Q: What does HSE give for In3AlAs3Sb (space group Pmm2) (at 1.5 GPa)?
A: The longest As–neighbour distance in the first coordination sphere is 2.651 angstrom and the volumetric change is -2.446 %.